Simulation summary

Task: estimate the r²SCAN+SOC result for holes in Dion–Jacobson rubidium calcium tantalate.
Answer: Seebeck coefficient (1e+18 cm⁻³ doping, 600 K) 792 μV/K, Seebeck coefficient (1e+19 cm⁻³ doping, 600 K) 593 μV/K, Seebeck coefficient (1e+20 cm⁻³ doping, 600 K) 394 μV/K and Seebeck coefficient (1e+21 cm⁻³ doping, 600 K) 191 μV/K

Q: What does r²SCAN+SOC give for electrons in sodium sulphate-V?
A: The Seebeck coefficient (1e+18 cm⁻³ doping, 600 K) is -501 μV/K, the Seebeck coefficient (1e+19 cm⁻³ doping, 600 K) is -306 μV/K and the Seebeck coefficient (1e+20 cm⁻³ doping, 600 K) is -130 μV/K.

Q: What does r²SCAN+SOC give for electrons in Y$_2$TeO$_6$ (#19)?
A: The Seebeck coefficient (1e+18 cm⁻³ doping, 600 K) is -521 μV/K, the Seebeck coefficient (1e+19 cm⁻³ doping, 600 K) is -325 μV/K and the Seebeck coefficient (1e+20 cm⁻³ doping, 600 K) is -146 μV/K.

Task: estimate the r²SCAN+SOC result for electrons in the conduction band of Ba4YCuW2O12 (P4/mmm, tetragonal) (remark: The undoped crystal's own electrons and holes change the coefficient by 10 μV/K or more up to 10¹⁹ per cm³ at 300 K, up to 10²⁰ at 600 K and up to 10²⁰ at 900 K, and the second set's often at heavier doping and lower temperature too. Those values hang on the gap, and on giving electrons and holes the same relaxation time. r2SCAN usually makes a gap too narrow. HSE06 gives these bands a gap of 1.37 eV).
Answer: Seebeck coefficient (1e+18 cm⁻³ doping, 600 K) -59 μV/K, Seebeck coefficient (1e+19 cm⁻³ doping, 600 K) -67 μV/K, Seebeck coefficient (1e+20 cm⁻³ doping, 600 K) -113 μV/K and Seebeck coefficient (1e+21 cm⁻³ doping, 600 K) -35 μV/K

Task: estimate the HSE06+SOC result for electrons in calcium peroxide (CaO$_2$) (#33).
Answer: Seebeck coefficient (1e+18 cm⁻³ doping, 600 K) -818 μV/K, Seebeck coefficient (1e+19 cm⁻³ doping, 600 K) -620 μV/K, Seebeck coefficient (1e+20 cm⁻³ doping, 600 K) -422 μV/K and Seebeck coefficient (1e+21 cm⁻³ doping, 600 K) -227 μV/K

Q: What does HSE06+SOC give for holes in YAl2N3 (Cmc21)?
A: The Seebeck coefficient (1e+18 cm⁻³ doping, 600 K) is 673 μV/K, the Seebeck coefficient (1e+19 cm⁻³ doping, 600 K) is 475 μV/K, the Seebeck coefficient (1e+20 cm⁻³ doping, 600 K) is 287 μV/K and the Seebeck coefficient (1e+21 cm⁻³ doping, 600 K) is 140 μV/K.

Q: What does r²SCAN+SOC give for electrons in ordered InAs$_{0.5}$P$_{0.5}$ (#122) (remark: The undoped crystal's own electrons and holes change the coefficient by 10 μV/K or more up to 10¹⁸ per cm³ at 900 K, and the second set's often at heavier doping and lower temperature too. Those values hang on the gap, and on giving electrons and holes the same relaxation time. r2SCAN usually makes a gap too narrow. HSE06 gives these bands a gap of 0.88 eV)?
A: The Seebeck coefficient (1e+18 cm⁻³ doping, 600 K) is -211 μV/K and the Seebeck coefficient (1e+19 cm⁻³ doping, 600 K) is -81 μV/K.

Task: estimate the HSE06+SOC result for electrons in ordered Mg$_{0.5}$Hg$_{0.5}$Te (#115).
Answer: Seebeck coefficient (1e+18 cm⁻³ doping, 600 K) -306 μV/K, Seebeck coefficient (1e+19 cm⁻³ doping, 600 K) -135 μV/K and Seebeck coefficient (1e+20 cm⁻³ doping, 600 K) -73 μV/K

Q: What does r²SCAN+SOC give for electrons in cobalt arsenic sulfide (CoAsS) (#29) (remark: The undoped crystal's own electrons and holes change the coefficient by 10 μV/K or more up to 10¹⁹ per cm³ at 900 K, and the second set's often at heavier doping and lower temperature too. Those values hang on the gap, and on giving electrons and holes the same relaxation time. r2SCAN usually makes a gap too narrow. HSE06 gives these bands a gap of 1.73 eV)?
A: The Seebeck coefficient (1e+18 cm⁻³ doping, 600 K) is -796 μV/K, the Seebeck coefficient (1e+19 cm⁻³ doping, 600 K) is -598 μV/K, the Seebeck coefficient (1e+20 cm⁻³ doping, 600 K) is -401 μV/K and the Seebeck coefficient (1e+21 cm⁻³ doping, 600 K) is -209 μV/K.

Q: What does r²SCAN+SOC give for holes in La2ZnTi2O8 (P-4m2)?
A: The Seebeck coefficient (1e+18 cm⁻³ doping, 600 K) is 761 μV/K, the Seebeck coefficient (1e+19 cm⁻³ doping, 600 K) is 563 μV/K, the Seebeck coefficient (1e+20 cm⁻³ doping, 600 K) is 366 μV/K and the Seebeck coefficient (1e+21 cm⁻³ doping, 600 K) is 185 μV/K.

Task: estimate the HSE06+SOC result for holes in cesium hexachlorogermanate (Cs$_2$GeCl$_6$) (#225).
Answer: Seebeck coefficient (1e+18 cm⁻³ doping, 600 K) 802 μV/K, Seebeck coefficient (1e+19 cm⁻³ doping, 600 K) 604 μV/K, Seebeck coefficient (1e+20 cm⁻³ doping, 600 K) 406 μV/K and Seebeck coefficient (1e+21 cm⁻³ doping, 600 K) 208 μV/K

Q: What does r²SCAN+SOC give for holes in ZrSnF$_6$ (#13)?
A: The Seebeck coefficient (1e+18 cm⁻³ doping, 600 K) is 686 μV/K, the Seebeck coefficient (1e+19 cm⁻³ doping, 600 K) is 489 μV/K, the Seebeck coefficient (1e+20 cm⁻³ doping, 600 K) is 297 μV/K and the Seebeck coefficient (1e+21 cm⁻³ doping, 600 K) is 138 μV/K.

Task: estimate the r²SCAN+SOC result for holes in rhodium diarsenide (RhAs$_2$) (#14) (remark: The undoped crystal's own electrons and holes change the coefficient by 10 μV/K or more up to 10¹⁹ per cm³ at 600 K and up to 10²⁰ at 900 K, and the second set's often at heavier doping and lower temperature too. Those values hang on the gap, and on giving electrons and holes the same relaxation time. r2SCAN usually makes a gap too narrow. HSE06 gives these bands a gap of 0.68 eV).
Answer: Seebeck coefficient (1e+18 cm⁻³ doping, 600 K) 192 μV/K, Seebeck coefficient (1e+19 cm⁻³ doping, 600 K) 406 μV/K, Seebeck coefficient (1e+20 cm⁻³ doping, 600 K) 253 μV/K and Seebeck coefficient (1e+21 cm⁻³ doping, 600 K) 95 μV/K

Task: estimate the r²SCAN+SOC result for electrons in KAlH$_4$P$_4$O$_{14}$ (#2).
Answer: Seebeck coefficient (1e+18 cm⁻³ doping, 600 K) -500 μV/K, Seebeck coefficient (1e+19 cm⁻³ doping, 600 K) -304 μV/K and Seebeck coefficient (1e+20 cm⁻³ doping, 600 K) -129 μV/K

Task: estimate the r²SCAN+SOC result for electrons in Cd5Te4Se (P3m1) (remark: The undoped crystal's own electrons and holes change the coefficient by 10 μV/K or more up to 10¹⁸ per cm³ at 900 K, and the second set's often at heavier doping and lower temperature too. Those values hang on the gap, and on giving electrons and holes the same relaxation time. r2SCAN usually makes a gap too narrow. HSE06 gives these bands a gap of 0.89 eV).
Answer: Seebeck coefficient (1e+18 cm⁻³ doping, 600 K) -313 μV/K, Seebeck coefficient (1e+19 cm⁻³ doping, 600 K) -136 μV/K and Seebeck coefficient (1e+20 cm⁻³ doping, 600 K) -38 μV/K

Q: What does HSE06+SOC give for electrons in ZnBeS$_2$ (#26)?
A: The Seebeck coefficient (1e+18 cm⁻³ doping, 600 K) is -614 μV/K, the Seebeck coefficient (1e+19 cm⁻³ doping, 600 K) is -417 μV/K, the Seebeck coefficient (1e+20 cm⁻³ doping, 600 K) is -232 μV/K and the Seebeck coefficient (1e+21 cm⁻³ doping, 600 K) is -99 μV/K.

Task: estimate the HSE06+SOC result for electrons in ZnH$_2$Se$_2$O$_8$ (#14).
Answer: Seebeck coefficient (1e+18 cm⁻³ doping, 600 K) -500 μV/K, Seebeck coefficient (1e+19 cm⁻³ doping, 600 K) -304 μV/K and Seebeck coefficient (1e+20 cm⁻³ doping, 600 K) -128 μV/K

Task: estimate the r²SCAN+SOC result for electrons in LiAlGe (#216) (remark: The undoped crystal's own electrons and holes change the coefficient by 10 μV/K or more up to 10¹⁸ per cm³ at 300 K, up to 10¹⁹ at 600 K and up to 10²⁰ at 900 K, and the second set's often at heavier doping and lower temperature too. Those values, of which some even have their sign reversed, hang on the gap, and on giving electrons and holes the same relaxation time. r2SCAN usually makes a gap too narrow. HSE06 gives these bands a gap of 0.35 eV).
Answer: Seebeck coefficient (1e+18 cm⁻³ doping, 600 K) -37 μV/K, Seebeck coefficient (1e+19 cm⁻³ doping, 600 K) -238 μV/K, Seebeck coefficient (1e+20 cm⁻³ doping, 600 K) -146 μV/K and Seebeck coefficient (1e+21 cm⁻³ doping, 600 K) -46 μV/K

Task: estimate the HSE06+SOC result for electrons in AuGeP (#5).
Answer: Seebeck coefficient (1e+18 cm⁻³ doping, 600 K) -477 μV/K, Seebeck coefficient (1e+19 cm⁻³ doping, 600 K) -305 μV/K, Seebeck coefficient (1e+20 cm⁻³ doping, 600 K) -161 μV/K and Seebeck coefficient (1e+21 cm⁻³ doping, 600 K) -88 μV/K

Q: What does HSE06+SOC give for holes in barium dititanate (BaTi$_2$O$_5$) (#12)?
A: The Seebeck coefficient (1e+18 cm⁻³ doping, 600 K) is 712 μV/K, the Seebeck coefficient (1e+19 cm⁻³ doping, 600 K) is 513 μV/K, the Seebeck coefficient (1e+20 cm⁻³ doping, 600 K) is 314 μV/K and the Seebeck coefficient (1e+21 cm⁻³ doping, 600 K) is 116 μV/K.

Task: estimate the HSE06+SOC result for holes in MgPtAu2O4 (P2/m).
Answer: Seebeck coefficient (1e+18 cm⁻³ doping, 600 K) 509 μV/K, Seebeck coefficient (1e+19 cm⁻³ doping, 600 K) 315 μV/K, Seebeck coefficient (1e+20 cm⁻³ doping, 600 K) 143 μV/K and Seebeck coefficient (1e+21 cm⁻³ doping, 600 K) 59 μV/K

Q: What does r²SCAN+SOC give for electrons in PbZrO3 (Cm)?
A: The Seebeck coefficient (1e+18 cm⁻³ doping, 600 K) is -477 μV/K, the Seebeck coefficient (1e+19 cm⁻³ doping, 600 K) is -282 μV/K and the Seebeck coefficient (1e+20 cm⁻³ doping, 600 K) is -113 μV/K.

Task: estimate the HSE06+SOC result for electrons in AgZnGaS$_3$ (#8).
Answer: Seebeck coefficient (1e+18 cm⁻³ doping, 600 K) -381 μV/K, Seebeck coefficient (1e+19 cm⁻³ doping, 600 K) -194 μV/K and Seebeck coefficient (1e+20 cm⁻³ doping, 600 K) -63 μV/K

Task: estimate the HSE06+SOC result for electrons in magnesium scandium sulfide (MgSc$_2$S$_4$) (#227).
Answer: Seebeck coefficient (1e+18 cm⁻³ doping, 600 K) -538 μV/K, Seebeck coefficient (1e+19 cm⁻³ doping, 600 K) -344 μV/K, Seebeck coefficient (1e+20 cm⁻³ doping, 600 K) -183 μV/K and Seebeck coefficient (1e+21 cm⁻³ doping, 600 K) -87 μV/K